HSE06 with spin-orbit coupling where it matters, at 300 K run on Tl2CaS2 (space group R-3m) finished: density of states effective mass of holes calculated with the HSE06 hybrid functional = 0.41 m_0, conduction-band DOS effective mass from HSE06 = 2.44 m_0
HSE06 with spin-orbit coupling where it matters, at 300 K run on rhombohedral GeMoN₄ (space group #160) finished: density of states effective mass of holes calculated with the HSE06 hybrid functional = 1.35 m_0